Computed values

monoclinic Rb<sub>2</sub>CsKAg<sub>4</sub>Te<sub>4</sub> in C2/m / HSE06 hybrid DFT / lowest zone-centre optic mode frequency (negative when imaginary) 30.64 1/cm